Formula & Symmetry & Functional & Total magnetic moment per atom [μB per atom] \\
\hline
Be$_{2}$GeO$_{4}$ & P2$_{1}$/c & r²SCAN & 0.00 \\
Co$_{5}$Ni$_{4}$ & I4/mmm & r²SCAN & 1.31 \\